Simulation summary

- La2NiGe (lanthanum nickel germanide) in #62: r2SCAN real part of the relative permittivity at 633 nm 1.4, optical dielectric constant (imaginary part, 633 nm) 19
- Y3Se4 (yttrium selenide) in #160: vdW-DF-cx crystallographic density Dx 5.23 g/cm^3, electronic density of states at the Fermi level N(EF) 0.25 per eV per atom
- intermetallic Mg7Bi2 in #162, on the lattice of In7Bi2: LDA (remark: doubtful) density of electronic states g(E) within roughly 0.2 eV on either side of the Fermi level 0.619 states/eV per atom
- CsSiCl2F3 in R3: r2SCAN+rVV10 V/N 23 Å3/atom
- Mg2CdO3 (magnesium cadmium oxide) in #164: r2SCAN+rVV10 V/N 10 Å3/atom
- Mo2SiGe in Amm2: PET-OMAD-S (machine-learned potential) V/N 15 Å3/atom
- Ba2BeAs2 (barium beryllium arsenide) in #36: PBEsol V/N 29 Å3/atom
- K3Na2RhF9 in C2/m: HSE06 magnitude of the largest Rh magnetic moment within atomic spheres 0.62 μB
- Cs4BeH6 in Cm: r2SCAN+rVV10 shortest Be–H bond length 1.46 angstrom, shortest Cs–H bond length 2.89 angstrom
- Ga3NPAs in #156, neutral missing Ga atom (site 4 of 6), 36-atom cell: HISS (remark: doubtful) total spin moment per cell 1 μB
- ScAg2Al in P63/mmc: r2SCAN absorption cross section per particle volume (C_abs/V) for a small sphere immersed in water, 400 to 700 nm 18 μm²/μm³, absorption cross section per particle volume (C_abs/V) for a small sphere immersed in water, 700 to 1350 nm 8.1 μm²/μm³
- C14H11F2N3S in #2: HSE06 computed smallest direct gap 4.32 eV, computed band gap including spin-orbit coupling 4.28 eV
- α-quartz SiO2 in P3221, Al on Si's site next to B on Si's site: PBE0 (remark: the host may rearrange around Al_Si–B_Si(0)) acceptor level (0/-) above Ev 2.40 eV
- intermetallic LaPtPdAl2 in #129, neutral Al antisite on the Pt site, 30-atom cell, from the pure elements: TM (remark: doubtful: it includes the strain energy of another functional's geometry) defect formation enthalpy ΔHf 1.5 eV
- LaAsS in #62: HSE06 with spin–orbit coupling undoped electrical conductivity over relaxation time at room temperature 0.94 ×10¹⁸ per Ω m s, undoped electrical conductivity over relaxation time at 600 K 4.4 ×10¹⁸ per Ω m s, undoped electrical conductivity over relaxation time at 900 K 8.3 ×10¹⁸ per Ω m s
- intermetallic HfAuCuIn in #216: PET-OMAD-S (machine-learned potential) polycrystalline longitudinal sound velocity 3.591 km s⁻¹, transverse wave speed cT in a polycrystalline solid 1.454 km s⁻¹, ΘD (elastic) 189.3 K
- OsPt2 in P-3m1: HSE06 density of electronic states g(E) within roughly 0.2 eV on either side of the Fermi level 0.832 states/eV per atom, average band velocity magnitude at EF 5.645 10⁵ m/s
- intermetallic Ca2Ir2AlSn3 in #8: r2SCAN Vzz at the Al nucleus 3.80 ×10²¹ V/m², EFG asymmetry parameter η at the Al site 0.06, magnitude of the Al quadrupole coupling constant 13.5 MHz, highest zero-field quadrupole resonance frequency of the Al nuclei 4.04 MHz
- silicon carbide in #160, (11-20) slab: HSE06, as a correction to r2SCAN+rVV10 surface HSE06 ionization potential 6.28 eV, surface electron affinity (EA) from the HSE06 hybrid functional 3.41 eV [lab value: SiC (cubic, F-43m): surface ionisation energy = 7 eV (photoemission threshold); SiC (phase not stated): surface electron affinity = 4 eV]
- Ba2NpVO6 (barium neptunium vanadium oxide) in #225: r2SCAN conduction-band density-of-states effective mass 6.6 m₀, effective density of states in the conduction band at room temperature 4.2e+20 cm⁻³, separation between the lowest conduction band and the next one of the same spin 0.00 eV, E_CBM(opposite spin) − E_CBM 0.22 eV, effective mass of holes 5.6 m₀, valence band DOS mass 6.4 m₀
- ScHfSn in P4/nmm, (100) surface, 8.4 Å film: r2SCAN density of electronic states g(E) within roughly 0.2 eV on either side of the Fermi level 0.956 states/eV per atom
- BaCaSi (barium calcium silicide) in #62: HSE06 with spin–orbit coupling intrinsic Seebeck coefficient at 600 K with DOS scattering -563 μV K⁻¹, intrinsic Seebeck coefficient at 900 K with DOS scattering -374 μV K⁻¹
- intermetallic MgPt3 in #65: r2SCAN R(450 nm) 59 %, R(550 nm) 64 %, R(633 nm) 68 %, R(650 nm) 69 %
- La4CBi2 in #139: r2SCAN+rVV10 bare intraband plasma frequency ħω_p 2.85 eV, minimum Drude plasma frequency over polarization directions 2.63 eV, lowest plasmon frequency 11.07 eV, opaque-surface solar absorptance α_sol 59 %, T_vis of a 10 nm film 36 %, spectral width of the hyperbolic regime 0.00 eV
- Mg2FeO4 (magnesium iron oxide) in #227: r2SCAN+U formation energy -2.2 eV/atom
- Be2SiTe4 in #82: HSE06 computed energy gap 1.1 eV
- intermetallic HfCoCuIn in #216: r2SCAN with spin–orbit coupling Co orbital moment for magnetization along [1 −1 1] 0.075 μB, Hf orbital moment for magnetization along [110] 0.001 μB, Co orbital moment for magnetization along [110] 0.082 μB
- lanthanum polonide in #225: r2SCAN-L density of electronic states g(E) within roughly 0.4 eV on either side of the Fermi level 0.793 states/eV per atom
- InAl4P4Sb in R3m, -3% uniaxial strain along [11-20]: r2SCAN length of lattice vector a 4.027 angstrom, c-axis length 49.68 angstrom, crystallographic density Dx 3.413 g/cm^3, average nearest-neighbor distance 2.398 angstrom, minimum distance from P to its nearest neighbors 2.354 angstrom, maximum first-shell bond length around phosphorus 2.504 angstrom
- PdAsSe4 in #10: r2SCAN+rVV10 interband ε2 at 0.5 eV 7.2, interband ε2 at 0.75 eV 23, interband ε2 at 1 eV 16, interband ε2 at 1.25 eV 13, interband ε2 at 1.5 eV 13, interband ε2 at 2 eV 18
- Fe2SbSe3 in Pm: r2SCAN V/N 20 Å3/atom
- Cs2LiIrBr6 (cesium lithium iridium bromide) in #164: r2SCAN (remark: doubtful) harmonic average of the effective mass of holes over crystal directions 2.364 m₀